DFT results

We ran r2SCAN+rVV10 on monoclinic TaS3 (10-2)/tetragonal SnO2 (110), fit 2 and found that its minimum atom–atom distance between film and substrate is 2.29 Å and its interfacial dipole is -1.44 eV.
When Pm-3m FeCo(110) on P-4m2 Si3Ge(112) [diamond structure (110)] is calculated with r2SCAN+rVV10, the minimum atom–atom distance between film and substrate is 2.27 Å and the interfacial dipole is 0.43 eV.
When orthorhombic BaAu2P4 (001)/orthorhombic ThS2 (100) is calculated with r2SCAN+rVV10, the minimum atom–atom distance between film and substrate is 2.13 Å.
When fcc Pb (111)/cuprite Cu2O (111) is calculated with r2SCAN+rVV10, the minimum atom–atom distance between film and substrate is 2.70 Å and the interfacial dipole is -0.754 eV.
We ran r2SCAN+rVV10 on cubic SrHg (110)/cubic SiGe (110), fit 2 and found that its minimum atom–atom distance between film and substrate is 2.76 Å and its interfacial dipole is -2.09 eV.
We ran r2SCAN+rVV10 on TaN (11-20) (P-62m)/cubic CaS (100) and found that its minimum atom–atom distance between film and substrate is 2.69 Å.
When bcc Mo (110)/rhombohedral CdCl2 (0001), fit 2 is calculated with r2SCAN+rVV10, the minimum atom–atom distance between film and substrate is 2.52 Å and the interfacial dipole is 0.104 eV.
We ran r2SCAN+rVV10 on L21 Co2FeAl (111)/TiSi2-type RuAl2 (001) and found that its minimum atom–atom distance between film and substrate is 2.23 Å and its interfacial dipole is -0.52 eV.
We ran r2SCAN+rVV10 on pyroxene-type BiGaO3 (001)/orthorhombic BaAu2P4 (001) and found that its minimum atom–atom distance between film and substrate is 1.60 Å.
When rutile RuO2 (100)/cubic Bi2Sn2O7 (110) is calculated with r2SCAN+rVV10, the minimum atom–atom distance between film and substrate is 1.98 Å and the interfacial dipole is 0.73 eV.
When tetragonal Co2B (101)/cubic Si (110) is calculated with r2SCAN+rVV10, the minimum atom–atom distance between film and substrate is 2.01 Å and the interfacial dipole is -0.46 eV.